With MACE-MPA-0 (machine-learned potential), we obtain for Ag2 Mg1 Y1 in P63/mmc, hexagonal a unit-cell volume of 178.8 Å³ and a number of formula units Z of 2.

With rev-vdW-DF2, we obtain for O2 S1 Te1 Zr2 in Imma, orthorhombic a unit cell volume of 440.8 Å³ and a number of atoms in the cell of 24.

With r²SCAN+rVV10, we obtain for Cl5 Na2 Te1 in Cmcm, orthorhombic a unit cell volume of 920.0 Å³ and a number of formula units Z of 4.

Calculations on B4 MgSe with r²SCAN+rVV10 yield a unit cell volume (Z = 2) of 104.2 Å³ and a volume per atom of 26.05 Å³.

Calculations on NaCl-type CdS with SevenNet-0+D3(BJ) (machine-learned potential) yield a conventional cell volume (8 atoms) of 160.4 Å³ and a volume per atom of 20.05 Å³.

With r²SCAN, we obtain for Al2 Ga1 N6 Sc3 in P-3m1, trigonal a cell volume of 120.0 Å³ and a number of atoms in the cell of 12.

Calculations on Ge1 Si3 Sn2 in Imm2, orthorhombic with r²SCAN yield a conventional cell volume (Z = 2) of 299.4 Å³.

With r²SCAN, we obtain for TiSiO4 in F-43m a unit cell volume of 491.0 Å³, a number of formula units Z of 4 and a volume per atom of 20.46 Å³.

With r²SCAN+rVV10, we obtain for Co1 K4 P2 S8 in P-1, triclinic a cell volume V of 376.2 Å³ and a number of atoms in the cell of 15.

With SCAN, we obtain for Mg1 Sr2 Zn1 in P4/mmm, tetragonal a unit cell volume of 129.7 Å³ and a number of formula units Z of 1.

Calculations on Ta2CrRh9 in P-3m1 with r²SCAN+rVV10 yield a unit-cell volume of 168.6 Å³ and a number of formula units Z of 1.

With r²SCAN+D3(BJ)-ATM, we obtain for Ag3 Al2 Ca1 in Cmmm, orthorhombic a conventional cell volume (12 atoms) of 230.9 Å³.

With r²SCAN+rVV10, we obtain for As1 Ga2 Li1 S2 in I-4m2, tetragonal a volume of the unit cell (Z = 2) of 247.6 Å³.

With r²SCAN, we obtain for IrSn in P6/mmm a unit-cell volume of 118.8 Å³, a number of atoms in the cell of 6 and a volume per atom of 19.80 Å³.

With PBEsol, we obtain for CoNi2Cu in P3m1 a unit-cell volume (4 atoms) of 42.51 Å³.

Calculations on rhombohedral BaTiO3 in R3m with revPBE yield a volume of the unit cell (hexagonal axes) of 208.4 Å³ and a number of formula units Z of 3.

With LDA, we obtain for wurtzite InAs a cell volume V of 108.9 Å³ and a number of atoms in the cell of 4.

With r²SCAN, we obtain for Au3 Se4 Ta1 in P-43m, cubic a cell volume V of 224.7 Å³ and a number of formula units Z of 1.

With PBE, we obtain for Cu2 Sb2 Sr1 in P-3m1, trigonal a unit-cell volume of 126.0 Å³ and a number of formula units Z of 1.

Calculations on Al1 Ge1 in Cm, monoclinic with optB86b-vdW yield a volume of the unit cell of 170.8 Å³ and a number of atoms in the cell of 8.

Calculations on Ag1 Ga1 S2 in P-4m2, tetragonal with PBEsol yield a unit-cell volume of 83.65 Å³ and a number of atoms in the cell of 4.

Calculations on BeGa2SiN4 in Pc with r²SCAN yield a unit-cell volume of 156.0 Å³, a number of formula units Z of 2 and a volume per atom of 9.750 Å³.

Calculations on CoPdAs in P4/nmm with PBEsol yield a unit cell volume (6 atoms) of 80.58 Å³.

With HSE06, we obtain for Au1 Ge1 Y2 in Amm2, orthorhombic a volume of the unit cell of 190.6 Å³, a number of formula units Z of 2 and a volume per atom of 23.82 Å³.